First-principles data

Within evGW0 from r2SCAN, pyrite-type MgSe₂ (space group Pa-3) is found to have an E_g^dir (evGW₀) of 3.60 eV.